{"compound": "Ta4Nb4NiPd3", "space_group": "I4mm", "method": "AM05", "unit cell volume (24 atoms) [Å³]": 388.5, "volume per atom [Å³]": 16.19}
{"compound": "GeLaSeY", "space_group": "R3m, No. 160", "method": "PET-MAD-S 1.6 (machine-learned potential)", "unit cell volume (hexagonal axes) [Å³]": 331.8, "number of atoms in the cell": 12}
{"compound": "MoO8Tl2W", "space_group": "Immm, No. 71", "method": "PBEsol", "unit cell volume [Å³]": 317.5, "number of formula units Z": 2}
{"compound": "Ag3Al2Cu2Ni", "space_group": "Pm, No. 6", "method": "MACE-MPA-0 (machine-learned potential)", "unit cell volume (8 atoms) [Å³]": 117.6, "volume per atom [Å³]": 14.71}
{"compound": "CrFrTe2", "space_group": "R-3m, No. 166", "method": "AM05+U", "unit cell volume (hexagonal axes, 12 atoms) [Å³]": 401.5}
{"compound": "ZrPt2Ge3", "space_group": "I4/mmm", "method": "PBEsol", "unit cell volume [Å³]": 422.8, "number of atoms in the cell": 24}
{"compound": "In4LiSe5", "space_group": "I4/m, No. 87", "method": "r2SCAN", "unit cell volume [Å³]": 473.8, "number of atoms in the cell": 20}
{"compound": "Ba2Cu2F7", "space_group": "P-1, No. 2", "method": "r2SCAN+U", "unit cell volume [Å³]": 187.1, "number of atoms in the cell": 11}
{"compound": "Ir2Mg2Sn", "space_group": "P4/mbm, No. 127", "method": "r2SCAN", "unit cell volume [Å³]": 170.6, "number of formula units Z": 2}
{"compound": "Hg4S3Se", "space_group": "Amm2, No. 38", "method": "Stillinger-Weber (force field)", "unit cell volume (16 atoms) [Å³]": 413.3}
{"compound": "ReSe3TeW", "space_group": "Pmn21, No. 31", "method": "rev-vdW-DF2", "unit cell volume (Z = 2) [Å³]": 267.5}
{"compound": "alpha-O2Pb", "space_group": "Pbcn, No. 60", "method": "PET-OMAD-S (machine-learned potential)", "unit cell volume (Z = 4) [Å³]": 165.6, "volume per atom [Å³]": 13.80}